Calculated properties

According to DFT-r2SCAN, tetragonal Eu2GeMoO8 (I-4, No. 82) has a unit-cell volume (Z = 2) of 299.3 Å³.
According to DFT-PBEsol, trigonal Na2In3Bi3 (P3m1, No. 156) has a unit-cell volume of 256.4 Å³ and a number of atoms in the cell of 8.
At the GFN1-xTB (tight binding) level, InGa3O6 (Cm) shows a unit-cell volume of 237.1 Å³ and a number of atoms in the cell of 20.
At the DFT-PBE level, trigonal NbSi3C4 (P3m1, No. 156) shows a unit-cell volume of 91.86 Å³, a number of formula units Z of 1 and a volume per atom of 11.48 Å³.
According to DFT-PBEsol, cubic SrErIr4 (F-43m, No. 216) has a unit-cell volume of 430.9 Å³, a number of atoms in the cell of 24 and a volume per atom of 17.95 Å³.
According to rev-vdW-DF2, hexagonal MoSeTe (P-6m2, No. 187) has a unit-cell volume of 136.8 Å³ and a number of formula units Z of 2.
According to DFT-r2SCAN, TaAlB (Cmcm) has a unit-cell volume (12 atoms) of 149.3 Å³ and a volume per atom of 12.44 Å³.
According to DFT-PBE, PtNiSi2 (Pmn21) has a unit-cell volume (Z = 2) of 111.1 Å³.
At the DFT-r2SCAN level, cubic Mn3Sn (Fm-3m, No. 225) (remark: not the ground state) shows a unit-cell volume of 260.2 Å³ and a number of atoms in the cell of 16.
According to MACE-MPA-0 (machine-learned potential), CoPt12Rh3 (P4/mmm) has a unit-cell volume (Z = 1) of 242.7 Å³.
According to PET-OMAD-S (machine-learned potential), HfSiO4 (I41/amd) has a unit-cell volume of 257.2 Å³ and a number of formula units Z of 4.
According to GFN1-xTB (tight binding), orthorhombic Ga2Al2P3As (Amm2, No. 38) has a unit-cell volume of 352.5 Å³ and a number of formula units Z of 2.